DFT results

Task: estimate the r²SCAN+rVV10 result for CsTl2AcI6 (space group R3).
Answer: formation energy -1.32 eV per atom

Q: What does rSCAN give for SrAu2SiS4 (space group I222) (remark: doubtful: it includes the strain energy of another functional's geometry)?
A: The formation energy is -0.93 eV per atom.

Q: What does r2SCAN give for Al4CON2 (space group I-42m)?
A: The formation energy is -1.50 eV per atom.

Q: What does r²SCAN+rVV10 give for potassium tungstate (space group C2/m)?
A: The formation energy is -2.39 eV per atom.
Experiment gives it a formation enthalpy of -1580 kJ/mol (monoclinic).

Task: estimate the r2SCAN result for hexagonal perovskite Ba3MgSb2O9.
Answer: formation energy -2.53 eV per atom

Q: What does HSE06+D3 give for RbNaLiCuTe2 (space group P4mm)?
A: The formation energy is -0.92 eV per atom.

Q: What does r²SCAN+rVV10 give for C6H11N2O4P (space group C2221)?
A: The formation energy is -0.52 eV per atom.

Task: estimate the r²SCAN+U result for Ti4O3F9 (space group C2).
Answer: formation energy -3.55 eV per atom

Task: estimate the r2SCAN result for a random solid solution of TeO1.75S0.25 (space group P41212).
Answer: formation energy -0.85 eV per atom

Task: estimate the r²SCAN0 result for sulvanite copper niobium selenide.
Answer: formation energy -0.74 eV per atom

Task: estimate the PET-OMat-S (machine-learned potential) result for ordered Sn0.375Ge0.625 (space group Amm2).
Answer: formation energy 0.06 eV per atom

Q: What does r2SCAN give for Ta2W5 (space group C2/m)?
A: The formation energy is -0.09 eV per atom.

Q: What does PBEsol give for Pb5ZnSe6 (space group C2/m)?
A: The formation energy is -0.49 eV per atom.

Task: estimate the r²SCAN+rVV10 result for K2AcBiS4 (space group P2/m).
Answer: formation energy -1.56 eV per atom

Task: estimate the r2SCAN result for Sc5CS4 (space group I4/m).
Answer: formation energy -1.90 eV per atom

Q: What does mBEEF give for PbHg2ZnTe4 (space group R3m) (remark: doubtful: it includes the strain energy of another functional's geometry)?
A: The formation energy is -0.29 eV per atom.